DFT results

* SrCa<sub>3</sub>V<sub>4</sub>O<sub>12</sub> (space group Pm): r²SCAN+U per-atom electron population of the occupied V(3d) states 3.0, VBM-referenced center of mass of the occupied V 3d partial DOS -3.75 eV, per-atom electron population of the occupied O(2p) states 5.1, VBM-referenced center of mass of the occupied O 2p partial DOS -3.67 eV
* ZrSiO<sub>4</sub> (space group I4<sub>1</sub>/amd), (110) biaxial strain, ε = -1%: HSE06+BSE E<sub>b</sub>^exc of the direct-exciton ground state 0.922 eV, lowest dipole-allowed exciton energy 5.880 eV, index of refraction n at a wavelength of 589 nm accounting for electron-hole attraction 2.030; vs experiment: unstrained ZrSiO4 (zircon, I41/amd): refractive index 1.95 (average)
* Mn<sub>3</sub>Si (space group P6<sub>3</sub>/mmc), 120-degree spin ordering: r2SCAN (remark: doubtful) energy relative to the ferromagnetically initialized state -185.8 meV per Mn atom
* Cs<sub>2</sub>LiNiBr<sub>6</sub> (space group P-3m1): r2SCAN Curie point 121 K, T<sub>ord</sub> (mean field) 250 K, Weiss temperature 250 K, spin-wave bandwidth 195 meV